Calculated properties

## Rb3Li2HgF8 (P-3m1)
DFT (r2SCAN) results
magnetic Curie temperature: 62 K
molecular-field ordering temperature: 89 K
Curie–Weiss θ: 59 K
magnon bandwidth: 401 meV

## Ti2Te3 (P21/m)
DFT (r2SCAN) results
magnetic Curie temperature: 167 K
molecular-field ordering temperature: 543 K
Curie–Weiss θ: 543 K
magnon bandwidth: 594 meV

## Cd2SrNaF8 (Pmmm)
DFT (r2SCAN) results
magnetic Curie temperature: 75 K
molecular-field ordering temperature: 129 K
Curie–Weiss θ: 129 K
magnon bandwidth: 250 meV